DFT results

1. Sc3MgS [Pm-3m]: r²SCAN Vzz at the Sc nucleus -4.67 ×10²¹ V/m², Sc quadrupolar asymmetry parameter ηQ 0.00, unsigned quadrupole coupling constant (QCC) of Sc 24.8 MHz, highest Sc NQR frequency 5.32 MHz, Vzz at the Mg nucleus 0.00 ×10²¹ V/m², Vzz at the S nucleus 0.00 ×10²¹ V/m²
2. SrAg2ZnF6 [P2_1/c]: r²SCAN Vzz at the Zn nucleus 1.60 ×10²¹ V/m², Zn quadrupolar asymmetry parameter ηQ 0.89, unsigned quadrupole coupling constant (QCC) of Zn 4.72 MHz, highest Zn NQR frequency 1.27 MHz
3. BaCa2Ga4 [Immm]: r²SCAN Vzz at the Ba nucleus -3.52 ×10²¹ V/m², Ba quadrupolar asymmetry parameter ηQ 0.70, unsigned quadrupole coupling constant (QCC) of Ba 20.1 MHz, highest Ba NQR frequency 10.8 MHz, Vzz at the Ca nucleus 0.79 ×10²¹ V/m², Ca quadrupolar asymmetry parameter ηQ 0.96
4. LiAcO2 [Cmcm]: r²SCAN Vzz at the Li nucleus -0.024 ×10²¹ V/m², Li quadrupolar asymmetry parameter ηQ 0.61, unsigned quadrupole coupling constant (QCC) of Li 0.023 MHz, highest Li NQR frequency 0.012 MHz, Vzz at the Ac nucleus -17.2 ×10²¹ V/m², Ac quadrupolar asymmetry parameter ηQ 0.77
5. La3Ge2Cl [Immm]: r²SCAN Vzz at the Ge nucleus 1.63 ×10²¹ V/m², Ge quadrupolar asymmetry parameter ηQ 0.09, unsigned quadrupole coupling constant (QCC) of Ge 7.72 MHz, highest Ge NQR frequency 1.29 MHz, Vzz at the Cl nucleus 0.75 ×10²¹ V/m², Cl quadrupolar asymmetry parameter ηQ 0.33
6. PbTaSe2 [P-6m2]: r²SCAN Vzz at the Se nucleus 3.12 ×10²¹ V/m², Se quadrupolar asymmetry parameter ηQ 0.00
7. Pb2YAlS5 [Cmc2_1]: r²SCAN Vzz at the Y nucleus 2.37 ×10²¹ V/m², Y quadrupolar asymmetry parameter ηQ 0.04, Vzz at the Al nucleus -1.63 ×10²¹ V/m², Al quadrupolar asymmetry parameter ηQ 0.38, unsigned quadrupole coupling constant (QCC) of Al 5.77 MHz, highest Al NQR frequency 1.68 MHz
8. Eu(TeO3)Br [Pnma]: r²SCAN Vzz at the Te nucleus -44.9 ×10²¹ V/m², Te quadrupolar asymmetry parameter ηQ 0.27, Vzz at the Br nucleus 8.78 ×10²¹ V/m², Br quadrupolar asymmetry parameter ηQ 0.26, unsigned quadrupole coupling constant (QCC) of Br 65.5 MHz, highest Br NQR frequency 33.1 MHz
9. AgPI3 [P-1]: r²SCAN+rVV10 Vzz at the Ag nucleus 5.73 ×10²¹ V/m², Ag quadrupolar asymmetry parameter ηQ 0.42, Vzz at the P nucleus -9.93 ×10²¹ V/m², P quadrupolar asymmetry parameter ηQ 0.40
10. Ba4GdSbO8 [Cmmm]: r²SCAN Vzz at the Gd nucleus -12.1 ×10²¹ V/m², Gd quadrupolar asymmetry parameter ηQ 0.33, unsigned quadrupole coupling constant (QCC) of Gd 372 MHz, highest Gd NQR frequency 189 MHz, Vzz at the Sb nucleus 1.40 ×10²¹ V/m², Sb quadrupolar asymmetry parameter ηQ 0.67
11. CuTe3 [R-3m]: r²SCAN+rVV10 Vzz at the Cu nucleus 0.27 ×10²¹ V/m², Cu quadrupolar asymmetry parameter ηQ 0.00, unsigned quadrupole coupling constant (QCC) of Cu 1.45 MHz, highest Cu NQR frequency 0.723 MHz
12. Cu5RuBr12 [C2/m]: r²SCAN+U+rVV10 Vzz at the Ru nucleus 9.54 ×10²¹ V/m², Ru quadrupolar asymmetry parameter ηQ 0.74, unsigned quadrupole coupling constant (QCC) of Ru 106 MHz, highest Ru NQR frequency 29.3 MHz